Calculated properties

When ScB3N4 in Pmm2 is calculated with PBE+D3(BJ), the unit cell volume (8 atoms) is 80.02 Å³. When AsCl6 in C2/m is calculated with r2SCAN+D4, the unit cell volume is 826.6 Å³ and the number of atoms in the cell is 28. We ran DFT (r2SCAN) on monoclinic Nb12O29 and found that its unit cell volume is 1154 Å³, its number of formula units Z is 2 and its volume per atom is 14.07 Å³. When BaSrCa2Cu2N2 in Amm2 is calculated with DFT (PBEsol), the unit cell volume (16 atoms) is 345.7 Å³. When CaFe4Sb12 in Im-3 is calculated with vdW-DF2, the unit cell volume is 878.9 Å³, the number of formula units Z is 2 and the volume per atom is 25.85 Å³. When Ta2RhCo in P4/mmm is calculated with hybrid DFT (HSE06), the unit cell volume is 58.52 Å³ and the number of atoms in the cell is 4. We ran DFT (PBEsol) on HgCd2S2Se in P3m1 and found that its unit cell volume (6 atoms) is 156.2 Å³. When PtNi4 in I4/mmm is calculated with SevenNet-l3i5 (machine-learned potential), the unit cell volume (Z = 2) is 120.1 Å³. When bismoclite (BiOCl) is calculated with HSE06+D3, the unit cell volume is 107.8 Å³, the number of formula units Z is 2 and the volume per atom is 17.97 Å³. We ran r2SCAN+rVV10 on YMg3Ni in Cmcm and found that its unit cell volume is 434.0 Å³, its number of atoms in the cell is 20 and its volume per atom is 21.70 Å³. We ran DFT (r2SCAN) on Ca3Sb in C2/m and found that its unit cell volume is 3319 Å³, its number of atoms in the cell is 96 and its volume per atom is 34.57 Å³. We ran DFT (r2SCAN) on BaReF6 in R-3 and found that its unit cell volume (hexagonal axes, 24 atoms) is 346.6 Å³. When 1T-HfS2 in P-3m1 is calculated with PBE+D3(BJ), the unit cell volume (Z = 1) is 64.94 Å³. When HfPtGe2 in Pmn21 is calculated with DFT (PBE), the unit cell volume (Z = 2) is 145.8 Å³. When Si3GeSn2 in P3m1 is calculated with DFT (PBE), the unit cell volume is 155.4 Å³, the number of formula units Z is 1 and the volume per atom is 25.90 Å³. When MgZr3O in Cmcm is calculated with DFT (r2SCAN), the unit cell volume (Z = 4) is 370.2 Å³. When La2MnSiO6 in P-1 is calculated with SevenNet-l3i5 (machine-learned potential) (remark: not the ground state), the unit cell volume (10 atoms) is 120.0 Å³ and the volume per atom is 12.00 Å³. We ran TM on bct In and found that its unit cell volume (2 atoms) is 49.92 Å³. When Pt is calculated with DFT (PBEsol), the unit cell volume is 60.22 Å³ and the number of atoms in the cell is 4. When In3NAsSb in P3m1 is calculated with DFT (r2SCAN), the unit cell volume is 154.9 Å³ and the number of formula units Z is 1. When Al4BiAs2Sb in R3m is calculated with DFT (PBE), the unit cell volume (hexagonal axes) is 658.1 Å³ and the number of formula units Z is 3. When LiCa2Ga in Fm-3m is calculated with DFT (PBEsol), the unit cell volume is 404.6 Å³ and the number of formula units Z is 4. We ran PET-MAD-S 1.6 (machine-learned potential) on RbK2Cu3Sb2 in R-3m and found that its unit cell volume (hexagonal axes) is 693.3 Å³ and its number of atoms in the cell is 24. We ran PET-OMat-S (machine-learned potential) on Cr3CoAl4 in P4/mmm and found that its unit cell volume (Z = 1) is 106.5 Å³. We ran DFT (r2SCAN) on Ta7Pd in Pm-3 and found that its unit cell volume is 142.9 Å³, its number of formula units Z is 1 and its volume per atom is 17.86 Å³. When TaZrSi2 in R-3m is calculated with DFT (r2SCAN), the unit cell volume (hexagonal axes) is 218.3 Å³, the number of atoms in the cell is 12 and the volume per atom is 18.19 Å³. When WTeO6 in P4mm is calculated with DFT (PBEsol), the unit cell volume (Z = 1) is 109.6 Å³. We ran DFT (r2SCAN) on MnNb4N5 in R3m and found that its unit cell volume (hexagonal axes) is 633.6 Å³ and its number of atoms in the cell is 60. When InSeI in P3m1 is calculated with r2SCAN+rVV10, the unit cell volume is 93.18 Å³, the number of formula units Z is 1 and the volume per atom is 31.06 Å³. We ran r2SCAN+rVV10 on C8H6AgF6N4P in Fdd2 and found that its unit cell volume (208 atoms) is 2244 Å³. When SrCaNi4As4 in C2/m is calculated with MACE-MPA-0 (machine-learned potential), the unit cell volume is 344.9 Å³ and the number of atoms in the cell is 20. We ran MS-B86bl on Ag2BC2 in I4/mmm and found that its unit cell volume is 130.9 Å³, its number of formula units Z is 2 and its volume per atom is 13.09 Å³.